Computed values

Sr3In2SnGe in No. 44 was studied in r²SCAN, where its formation energy from the elements equals -0.66 eV atom⁻¹.

ScTa2Co9 in No. 166 was studied in r²SCAN, where its formation energy from the elements equals -0.09 eV atom⁻¹.

Cu2Ag in Cmcm was studied in MACE-MPA-0 (machine-learned potential), where its formation energy from the elements equals 0.09 eV atom⁻¹.

Ni3MnCr2(PO4)6 in No. 146 was studied in r²SCAN+U, where its formation energy from the elements equals -2.06 eV atom⁻¹.

SnS in No. 160 was studied in r²SCAN+rVV10, where its formation energy from the elements equals -0.43 eV atom⁻¹. In the lab, SnS (Pnma) shows a formation enthalpy of -100 kJ/mol, or -0.5182 eV/atom (298 K).

Within r²SCAN+rVV10, Pd(SO4)2·2H2O in P21/c is found to have a formation energy from the elements of -1.12 eV atom⁻¹.

Within GGA-PBEsol, ScAgHfTe4 in No. 74 is found to have a formation energy from the elements of -0.77 eV atom⁻¹.

CdAl2Te4 in No. 7 was studied in r²SCAN+rVV10, where its formation energy from the elements equals -0.55 eV atom⁻¹.

Within HSE, CaZnSeTe in No. 160 is found to have a formation energy from the elements of -1.05 eV atom⁻¹.

Within r²SCAN, Y2PdAl in No. 123 is found to have a formation energy from the elements of -0.63 eV atom⁻¹.

Ca2IrPt3 in R-3m was studied in r²SCAN, where its formation energy from the elements equals -0.90 eV atom⁻¹.

Sr2BiF8 in No. 71 was studied in r²SCAN, where its formation energy from the elements equals -3.28 eV atom⁻¹.

CuAg4 in No. 12 was studied in r²SCAN, where its formation energy from the elements equals 0.04 eV atom⁻¹.

KGa in No. 62 was studied in MACE-MPA-0 (machine-learned potential), where its formation energy from the elements equals -0.07 eV atom⁻¹.

Ca3Pd2Bi3 in No. 63 was studied in r²SCAN, where its formation energy from the elements equals -0.83 eV atom⁻¹.

Within GGA-PBEsol, Y3NiZn2Al3 in No. 189 is found to have a formation energy from the elements of -0.55 eV atom⁻¹.

Within r²SCAN, MnCo2Ni9 in No. 123 is found to have a formation energy from the elements of -0.06 eV atom⁻¹.

Within GGA-PBEsol, Co2CuAl2 in I4mm is found to have a formation energy from the elements of -0.37 eV atom⁻¹.

Within r²SCAN, OsP3O9 in P-1 is found to have a formation energy from the elements of -1.91 eV atom⁻¹.

Within SevenNet-0+D3(BJ) (machine-learned potential), Li2SnO3 in No. 36 is found to have a formation energy from the elements of -1.89 eV atom⁻¹.

PoSe2 in No. 166 was studied in r²SCAN+rVV10, where its formation energy from the elements equals -0.13 eV atom⁻¹.

Within PET-MAD-S 1.6 (machine-learned potential), CdPo in No. 216 is found to have a formation energy from the elements of -0.37 eV atom⁻¹.

Pd2Cu2Sn in I4mm was studied in MACE-MPA-0 (machine-learned potential), where its formation energy from the elements equals -0.19 eV atom⁻¹.

Within SevenNet-0 (machine-learned potential), NaInAs in No. 12 is found to have a formation energy from the elements of -0.37 eV atom⁻¹.

Magnéli phase Ti4O7 was studied in BEEF-vdW, where its formation energy from the elements equals -2.98 eV atom⁻¹. As measured, it has a formation enthalpy of -3389.6 kJ/mol (298 K).

C12H13CuN3O6 in P-1 was studied in r²SCAN+rVV10, where its formation energy from the elements equals -0.28 eV atom⁻¹.

Within r²SCAN, Li2BeSi5 in No. 19 is found to have a formation energy from the elements of -0.04 eV atom⁻¹.

Within HSE06+D3(BJ), a sheet of Mo4ReS8Se2 in Cm (1 layer) (remark: doubtful: it includes the strain energy of another functional's geometry) is found to have a formation energy from the elements of -0.73 eV atom⁻¹.

Within PET-OMat-S (machine-learned potential), Pb3SeTe2 in No. 15 is found to have a formation energy from the elements of -0.46 eV atom⁻¹.

Within r²SCAN, AgO in No. 88 is found to have a formation energy from the elements of -0.15 eV atom⁻¹. When AgO (P21/c) is measured, the formation enthalpy is -12.15 kJ/mol (298 K).

MnAu5Ni6 in No. 25 was studied in r²SCAN (remark: doubtful: it includes the strain energy of another functional's geometry), where its formation energy from the elements equals 0.11 eV atom⁻¹.

Within r²SCAN+rVV10, C34H30N4O12 in No. 2 is found to have a formation energy from the elements of -0.35 eV atom⁻¹.